Computed values

* GeMoO4 (space group No. 109): r2SCAN meta-GGA cell volume V 249.4 Å³, number of atoms in the cell 24, volume per atom 10.39 Å³
* GaMoO3 (space group No. 148): r2SCAN+U unit cell volume (hexagonal axes) 324.6 Å³, number of formula units Z 6, volume per atom 10.82 Å³
* TiAlMo12 (space group No. 10): r2SCAN meta-GGA unit cell volume 218.2 Å³, number of formula units Z 1
* Hf2TiO6 (space group No. 164): HSE06+D3(BJ) volume of the unit cell (Z = 1) 115.1 Å³
* IrRhAl2 (space group P4/mmm): r2SCAN meta-GGA volume of the conventional unit cell 53.30 Å³, number of atoms in the cell 4
* YGaAl2N4 (space group C2/m): r2SCAN meta-GGA volume of the conventional unit cell 163.5 Å³, number of atoms in the cell 16
* MgLi2SiTe4 (space group I-42m): HSE06 hybrid DFT cell volume 483.0 Å³, number of formula units Z 2, volume per atom 30.19 Å³
* AgAu5O4 (space group C2/m): AM05 unit cell volume (20 atoms) 316.4 Å³, volume per atom 15.82 Å³